First-principles data

rSCAN run on MgHfRuCu in No. 216 finished: cell volume V (16 atoms) = 253.7 Å³, volume per atom = 15.86 Å³
MACE-MPA-0 (machine-learned potential) run on KNbO3 in R-3 finished: cell volume V (hexagonal axes, Z = 6) = 478.3 Å³, volume per atom = 15.94 Å³